First-principles data

α-silver gallate, Ga vacancy defect (Vac_Ga) | r²SCAN with HSE06 band edges | charge-state transition level (3-/2-) referenced to the VBM 1.04 eV | charge-state transition level (3-/2-) under the CBM 0.98 eV
GdNi2GeSi (I4mm, no. 107) | r2SCAN | electric field gradient Vzz at Si 3.32 ×10²¹ V/m² | ηQ(Si) 0.00